Simulation summary

## Y$_2$BaSi$_6$ (P6/mmm, No. 191)
r2SCAN results
avg. Bader vol. (Ba): 23.2 Å³
avg. Bader vol. (Y): 16.7 Å³
avg. Bader vol. (Si): 22.1 Å³

## Bi$_2$Ca$_4$O (I4/mmm, No. 139), conduction-band electrons
r2SCAN + spin-orbit coupling results
remark: The undoped crystal's own electrons and holes change the coefficient by 10 μV/K or more up to 10¹⁸ per cm³ at 900 K, and the second set's often at heavier doping and lower temperature too. Those values hang on the gap, and on giving electrons and holes the same relaxation time. r2SCAN usually makes a gap too narrow. HSE06 gives these bands a gap of 0.87 eV
maximum power factor divided by relaxation time at room temperature: 3.7 ×10¹⁰ W/(m K² s)
maximum power factor divided by relaxation time at 600 K: 14 ×10¹⁰ W/(m K² s)
maximum power factor divided by relaxation time at 900 K: 28 ×10¹⁰ W/(m K² s)

## Mo$_4$Ta (I4/mmm, No. 139)
r2SCAN results
Ta-site V$_{zz}$: 3.42 ×10²¹ V/m²
asymmetry parameter η of the Ta EFG tensor: 0.00
magnitude of the Ta quadrupole coupling constant: 262 MHz
highest ν$_{NQR}$(Ta): 56.2 MHz

## Ac$_3$LaK$_4$Se$_8$ (R-3m, No. 166)
r2SCAN+rVV10 results
average K Bader charge: 0.81 e
average La Bader charge: 1.87 e
average Ac Bader charge: 2.00 e
average Se Bader charge: -1.39 e

## SnAlAgS$_4$ (I-4, No. 82)
r2SCAN results
Sn-site V$_{zz}$: -1.23 ×10²¹ V/m²
asymmetry parameter η of the Sn EFG tensor: 0.00
S-site V$_{zz}$: 12.2 ×10²¹ V/m²
asymmetry parameter η of the S EFG tensor: 0.67
magnitude of the S quadrupole coupling constant: 20.5 MHz
highest ν$_{NQR}$(S): 11.0 MHz

## CrNiAs (Pnma)
r2SCAN results
avg. Bader vol. (Cr): 11.0 Å³
avg. Bader vol. (Ni): 11.8 Å³
avg. Bader vol. (As): 17.5 Å³

## Ga$_2$PdMg$_4$ (Cmmm, No. 65)
r2SCAN results
E$_f$: -0.32 eV atom⁻¹

## Mo$_2$Nb$_3$Ta$_2$ (C2/m, No. 12)
r2SCAN results
B$_0$: 207 GPa

## Sn$_2$LaCsO$_6$ (P4/mmm, No. 123), -1.5% axial strain in the [001] direction
PBEsol results
remark: doubtful
hole effective mass (harmonic mean over directions): 1.885 m₀

## SnSrLi$_2$Te$_4$ (I-42m, No. 121)
r2SCANh results
theoretical E$_g$^dir: 1.30 eV
theoretical electronic band gap E$_g$ with SOC included: 1.30 eV
crystal density: 4.71 g/cm^3
ΔE vs. competing phases: 11 meV atom⁻¹

## Sr6Te5Se (C2/m)
optB88-vdW results
theoretical energy gap: 1.81 eV

## K2LiInF6 (Fm-3m)
r2SCAN results
V/N: 13.8 Å3/atom

## CoAgAsO$_4$ (I-4, No. 82)
r2SCAN+U results
E$_{hull}$: 29 meV atom⁻¹
crystal density: 4.73 g/cm^3

## MnCo$_4$Se$_8$ (F-43m, No. 216)
r2SCAN results
E$_f$: -0.39 eV atom⁻¹

## ZnYSi (P-6m2, No. 187)
r2SCAN results
V/N: 19.6 Å3/atom

## Re6IrPd (P-6m2)
r2SCAN results
V/N: 14.5 Å3/atom

## PdPtCo$_2$ (Pmmm, No. 47)
SOGGA results
V/N: 12.7 Å3/atom

## Fe$_4$RuTi$_5$ (P4/mmm, No. 123)
r2SCAN results
elastic stiffness coefficient c$_{33}$: 432.2 GPa
elastic stiffness coefficient c$_{44}$: 91.82 GPa
Poisson's ratio (Voigt–Reuss–Hill average): 0.267
v$_L$ (polycrystal): 7.134 km/s
speed of sound (shear waves, polycrystal): 4.022 km/s
Debye temperature from elastic constants: 565.7 K

## MoTi$_4$ (P2$_1$/m, No. 11)
PBEsol results
DOS within ~0.2 eV of E$_F$: 1.499 states/eV per atom

## barite-type barium chromate
rev-vdW-DF2 results
elastic stiffness coefficient c$_{33}$: 105 GPa
elastic stiffness coefficient c$_{44}$: 1.3 GPa
elastic stiffness coefficient c$_{66}$: 17.4 GPa

## Sc$_4$Y (I4/mmm, No. 139)
r2SCAN results
bare conduction-electron plasma energy E$_p$: 2.44 eV
minimum principal-axis bare plasma energy ħω_p,min: 1.48 eV
energy of the lowest plasmon mode: 12.69 eV
negative of the ratio of the real to the imaginary part of the permittivity at 633 nm: 0.20
total solar absorptance of an opaque surface: 47 %
visible light transmittance of a 10 nm film: 37 %

## SrPd2Al9 (P6/mmm)
r2SCAN results
avg. Bader vol. (Sr): 21.3 Å³
avg. Bader vol. (Pd): 35.9 Å³
avg. Bader vol. (Al): 15.1 Å³

## L10 VIr (P4/mmm)
r2SCAN results
average V Bader charge: 1.20 e
average Ir Bader charge: -1.20 e

## Nb$_2$CoBaO$_8$ (P-1, No. 2)
r2SCAN+U results
mean Co spin moment together with the spin it induces in its surroundings: 1 Bohr magnetons